{"formula": "Bi2Zr3H4", "sg": "I4/mmm", "xc": "r2SCAN+rVV10", "magnetic moment [μB/formula unit]": 0.00}
{"formula": "Co5PtCu", "sg": "I4mm", "xc": "DFT-PBEsol", "remark": "another spin order may be lower", "total magnetic moment per formula unit [μB]": 8.53}
{"formula": "Ga2Ca3Si4", "sg": "P-62m", "xc": "DFT (r2SCAN)", "net magnetic moment [μB per formula unit]": 0.00}
{"formula": "K2SeO3", "sg": "P-3", "xc": "r2SCAN+rVV10", "net moment [μB per formula unit]": 0.00}
{"formula": "Al4Ag4Ba", "sg": "I422", "xc": "DFT (r2SCAN)", "magnetic moment [μB/formula unit]": 0.00}
{"formula": "Er2OS2", "sg": "P2_1/c", "xc": "hybrid DFT (HSE06)", "remark": "4f moments left out", "total spin moment [μB per formula unit]": 0.00}
{"formula": "Ni4FeLa", "sg": "Cmmm", "xc": "DFT-PBE", "total magnetic moment [μB/formula unit]": 3.9}
{"formula": "Cu2Nd2O5", "sg": "Pbam", "xc": "DFT (r2SCAN)", "remark": "4f moments left out", "net moment [μB/formula unit]": 0.00}